{"formula": "AlPt₂Li", "sg": "I4/mmm, #139", "xc": "r2SCAN", "nearest neighbours (Li–Pt) [Å]": 2.59, "nearest neighbours (Pt–Al) [Å]": 2.59}
{"formula": "LaScNi2Sn2", "sg": "P-3m1", "xc": "r2SCAN", "electrons per atom (filled shells, La 5d)": 2.1, "band centre from the Fermi level (filled shells, La 5d) [eV]": -1.99, "electrons per atom (filled shells, La 4f)": 0.2, "band centre from the Fermi level (filled shells, La 4f) [eV]": -1.32, "electrons per atom (filled shells, Sc 3d)": 1.9, "band centre from the Fermi level (filled shells, Sc 3d) [eV]": -2.08}
{"formula": "C₆H₆BFO₂", "sg": "P2₁/c, #14", "xc": "HSE06", "computed band gap [eV]": 4.85}
{"formula": "TiGe₂(010) [Fddd] on Al₅C₃N(0001) [P6₃/mmc]", "xc": "r²SCAN+rVV10", "shortest distance across [Å]": 2.11, "interface dipole [eV]": 1.05}
{"formula": "CuPO₄", "sg": "I-4, #82", "xc": "HSE06", "computed band gap [eV]": 1.78}
{"formula": "CdCu₂SiSe₂Te₂", "sg": "Fmm2, #42", "case": "Ag on the Cu site, with 10% silver", "xc": "HSE06", "computed widest gap near the Fermi level [eV]": 1.175, "computed gap between filled and empty levels [eV]": 1.175}
{"formula": "β-LiUO2(AsO4)", "sg": "P-1", "xc": "HSE06", "computed least direct gap [eV]": 4.60, "computed band gap with spin-orbit coupling [eV]": 4.33, "computed least direct gap with spin-orbit coupling [eV]": 4.36}
{"formula": "CuAu-ordered AlGaAs₂", "xc": "r2SCAN", "largest longitudinal e [C/m²]": 0.17, "largest longitudinal d [pC/N]": 1.5, "largest shear d [pC/N]": 2.6, "size of hydrostatic d [pC/N]": 0.0, "largest longitudinal g [mV m/N]": 14.1, "largest thickness coupling k2 [%]": 0.2}